DFT results

hexagonal AuNiO2 (space group #194) | r2SCAN-L | magnetic moment: 1.0 μB/formula unit
orthorhombic BaO3 (space group #41) | PBE0 | magnetic moment: 0.00 μB/formula unit
tetragonal Zr2MoN2 (space group #129) | DFT-PBEsol | magnetic moment: 0.00 μB/formula unit
orthorhombic FrNiInF6 (space group #74) | r2SCAN+U | magnetic moment: 0.00 μB/formula unit